We ran r2SCAN on Y4RuCu2Zn (space group No. 166) and found that its ωp is 4.30 eV, its RMS Fermi velocity is 4.89 ×10⁵ m/s, its product of resistivity and mean free path is 13.5 ×10⁻¹⁶ Ω m², its minimum plasma frequency is 4.25 eV, its maximum plasma frequency is 4.33 eV and its ρλ product along the best axis is 13.3 ×10⁻¹⁶ Ω m².

We ran r2SCAN on GdTa7O19 (space group No. 188) and found that its orientation-averaged linear CTE (1000 K) is 7.4 10⁻⁶/K and its orientation-averaged linear CTE (1300 K) is 7.4 10⁻⁶/K.

When interstitial S in Sr5SeS4 (space group C2/m) (in the growth that favours it most) is calculated with r2SCAN+rVV10 with HSE06 band edges, the defect formation energy at mid-gap is 1.71 eV.

When Hf2Al (space group No. 140) is calculated with r2SCAN, the hafnium 5d occupation number per atom is 3.0, the hafnium 5d band centre (filled states only, Fermi level at zero) is -1.19 eV, the aluminum 3p occupation number per atom is 2.5 and the aluminum 3p band centre (filled states only, Fermi level at zero) is -2.31 eV.

We ran r2SCAN+U+rVV10 on Cr(SO4)2 (space group C2/m) and found that its log-log slope of magnetic moment versus volume is 0.13 and its B is 17.9 GPa.

We ran r2SCAN on Ga3N2P (space group No. 157) and found that its frequency of the lowest Γ-point optical mode (negative values denote imaginary frequencies) is 110.8 cm⁻¹, its orientation-averaged phonon thermal conductivity at 300 K is 38.60 W/m·K, its lattice thermal conductivity perpendicular to the c axis at 300 K is 35.70 W/m·K, its c-axis lattice thermal conductivity at 300 K is 44.39 W/m·K and its mean phonon thermal conductivity κph at 300 K, excluding phonon-isotope scattering is 39.86 W/m·K.

When SrAuZn2Al (space group Imm2) is calculated with r2SCAN, the Re εr at 633 nm wavelength is -14 and the imaginary relative permittivity (2nk) at 633 nm is 16.

We ran r2SCAN+rVV10 with HSE06 band edges on a PtTe2/MoxW1−xSe2 (x = 0.75) van der Waals heterostructure and found that its conduction band discontinuity ΔEc (positive if higher in PtTe2) is -0.155 eV.

We ran r2SCAN on Cu3InCr8S16 (space group No. 160) and found that its Cu 3d partial density of states at the Fermi level per eV per Cu atom is 0.48, its In 5s partial density of states at the Fermi level per eV per In atom is 0.002, its In 5p partial density of states at the Fermi level per eV per In atom is 0.009, its Cr 3d partial density of states at the Fermi level per eV per Cr atom is 0.24 and its S 3p partial density of states at the Fermi level per eV per S atom is 0.27.

When MoSi2-type Zr2Pd is calculated with r2SCAN, the ⟨v_F²⟩^(1/2) is 0.52 ×10⁶ m/s, the ω_log is 12 meV, the Allen–Dynes root-mean-square phonon frequency ω2 is 14 meV, the EPC constant λ × second moment of the phonon energy ⟨ω²⟩ is 86 meV², the phonon energy at 50% of the integrated e-ph coupling strength λ is 10 meV and the maximum phonon energy is 28 meV.

We ran r2SCAN on the (100) surface plane of ordered ZnSe0.5S0.5 (space group No. 115) and found that its surface energy γ is 0.47 J/m².

When oxygen-site chlorine in LuBi3O6 (space group No. 148) (18f (0.02, 0.17, 0.87), growth conditions giving the lowest defect formation energy) is calculated with r2SCAN with HSE06 band edges (remark: further charges may be stable), the defect formation energy at mid-gap is 1.43 eV.

When Hg9Sc2Ge4F24 (space group P-1) is calculated with r2SCAN+D4, the magnetization M is 0.00 Bohr magnetons per atom.

When BeAg2SiSe4 (space group I-4) is calculated with r2SCAN, the ΔHf is -0.48 eV/atom.

We ran PBEsol+SOC on YAu2 (space group No. 139) and found that its electron–phonon mass-enhancement parameter λ is 0.22, its proportion of the total e-ph coupling strength λ carried by the three lowest-lying branches is 47 %, its SC transition temperature (Tc) is 0.00 K, its Tc (anisotropic) is 0.00 K, its renormalized Sommerfeld coefficient γ0(1 + λep) is 3.1 mJ/(K² mol of formula units) and its N_↑(EF) + N_↓(EF) is 0.36 per eV per atom.

We ran r2SCAN+rVV10 on C8H13I2NO (space group P21) and found that its Vzz at the O nucleus is -18.0 ×10²¹ V/m², its electric field gradient asymmetry η at the oxygen nucleus is 0.26, its magnitude of CQ(O) is 11.1 MHz, its O NQR frequency ν_NQR (highest line) is 3.30 MHz, its Vzz at the N nucleus is 2.22 ×10²¹ V/m² and its electric field gradient asymmetry η at the nitrogen nucleus is 0.93.

When Ti5MnRu6 (space group Immm) is calculated with r2SCAN, the elastic constant C44 is 95.1 GPa, the elastic constant C55 is 136 GPa and the elastic constant C66 is 93.3 GPa.

We ran r2SCAN on a self-localized hole in Ca5P8 (space group No. 12) (remark: no self-trapped carrier was found) and found that its stabilisation energy of the self-trapped state is 0.00 eV.

When CdAlBr4 (space group No. 2) is calculated with HSE06, the calculated energy band gap is 3.50 eV.

We ran r2SCAN on La2RuRhB2N2 (space group P-4m2) and found that its mean imaginary dielectric constant ε₂ due to interband transitions at wavelengths of 800 to 2500 nm is 16.

When the (001) surface plane of Au2Hf3Zr4N6 (space group No. 107) is calculated with r2SCAN, the adsorption energy E_ads of F at the r2SCAN level is -2.47 eV.

When LaAu3O6 (space group C2/c) is calculated with r2SCAN, the cell volume per atom is 14.6 A^3/atom.

When Mg3N2 (space group R-3m) is calculated with r2SCAN, the mass per unit volume is 2.32 g/cm³ and the atomisation energy per atom is 3.59 eV/atom. Experimentally, Mg3N2 (Ia-3) has a cohesive energy of 439.58 kcal/mol (0 K). Experimentally, Mg3N2 (body-centred cubic, Ia-3) has a density of 2.71 g/cm³.

We ran r2SCANh on In4AlP4As (space group Imm2) (+3% biaxial strain in the (010) plane) and found that its cell volume per atom is 26.0 A^3/atom.